Crystal; Symmetry; System; Functional; Calculated E_opt (lowest bright exciton, QP gap from G0W0) [eV]
NNaO; C2/m, monoclinic; gap: G0W0; the Bethe-Salpeter equation (on r2SCAN's bands, from G0W0's gap); 4.27